Calculated properties

| compound | symmetry | theory | largest altermagnetic band splitting [eV] | average AM spin splitting [eV] | energy of the lowest non-altermagnetic order relative to the lowest altermagnetic order [meV per magnetic atom] |
|---|---|---|---|---|---|
| Fe₂SrS₄ | I422 | r²SCAN | 0.10 | 0.019 | 16.8 |